r²SCAN gives Sr2LaSi in P4/nmm (remark: the magnetic order is undecided) a largest atomic moment of 0.09 μB, a magnetisation of 0.04 T and a size of the spin polarisation at Fermi level of 1 %. HSE06 predicts that the hydrogen–silicon complex (H_i–Si_Y) in cubic Y2O3 in Ia-3 (remark: Si_Y–H_i(-2) has rearranged away from the named sites) has a metastable transition level above valence band (-1/-2) of 4.53 eV and a metastable transition level below conduction band (-1/-2) of 1.13 eV.